Formula  Symmetry  Functional  Result
CuAgNiGa  F$\bar{4}$3m, No. 216  SevenNet-l3i5 (machine-learned potential)  unit cell volume 219.5 Å³; number of atoms in the cell 16
CoSi  F$\bar{4}$3m, No. 216  SevenNet-0 (machine-learned potential)  volume of the conventional unit cell 137.9 Å³; number of atoms in the cell 8